compound, symmetry, case, theory, result
Ca3MgSe4, "P4/mmm, #123", -, HSEsol, calculated least direct gap 2.83 eV; calculated band gap with spin-orbit coupling 2.68 eV; density 3.95 g/cm³; energy above competing phases 33 meV/atom
AgZnAlSe3, "Cm, #8", -, PBEsol, lowest optical phonon at the zone centre (negative if imaginary) 36.61 cm⁻¹
CuMnTeO6, "Pc, #7", (1 0 -1) surface plane, r²SCAN, surface energy 1.2 J/m2
RuIrO3(TeO3), "P2_1, #4", -, r2SCAN+rVV10, net moment 0.0 μB/atom
ScAlCO, "P6_3mc, #186", -, "r2SCAN, without spin-orbit coupling, over all directions", mean electron mass 0.65 m_e
NiCu3, I4/mmm, -, r²SCAN, electron phonon coupling lambda 0.08; three lowest branches share of lambda 32 %; superconducting temperature 0.00 K; superconducting temperature anisotropic 0.00 K; Sommerfeld coefficient with phonon enhancement 4.2 mJ/(K² mol of formula units); states of both spins at Fermi level 0.41 per eV per atom
CaCdVO4, "Cm, #8", -, PBEsol, energy of formation -2.1 eV/atom
Rb4Y3ScS8, R-3m, -, r2SCAN+rVV10, mean electron mass 0.75 m_e
Sr2SnSe3, C2/c, -, r2SCAN+rVV10 and r2SCAN, strongest infrared line 152 cm-1; strongest infrared line's intensity 258 km/mol; total infrared intensity 1678 km/mol; highest polar longitudinal frequency 198 cm-1
Sr3RhCmO6, R-3c, -, r²SCAN, volume 15 Å³/atom
Ni8Ir, "I4/mmm, #139", "(1 0 0) surface plane, outermost layer 3 Ni, subsurface Ni2Ir", r²SCAN, moment within spheres of topmost atoms (Ni) 0.98 μB; moment within spheres of topmost atoms (Ir) 0.87 μB
Ru6ZnSi5, "C2/m, #12", "arsenic on the silicon site (As_Si) (site 1 of 3), site fraction 1/10", PBEsol, substitution energy 1.4 eV
CaGe5P6Se17S, "Pc, #7", -, r2SCAN+rVV10, net moment 0.0 μB/atom
Cs4HF3, "Pm-3m, #221", -, HSE06, calculated least direct gap 3.92 eV; calculated band gap with spin-orbit coupling 3.84 eV
Sr2Zn2As3, "C2/m, #12", -, r2SCAN+SOC, valence spin splitting 0.00 meV; valence spin splitting coefficient α 0.00 eV Å; conduction spin splitting 0.00 meV; conduction spin splitting coefficient α 0.00 eV Å
rock-salt KCl, Fm-3m, electrons, r2SCAN+SOC, Seebeck coefficient at 900 K (doping 1e+18 per cm³) -534 μV/K; Seebeck coefficient at 900 K (doping 1e+19 per cm³) -337 μV/K; Seebeck coefficient at 900 K (doping 1e+20 per cm³) -155 μV/K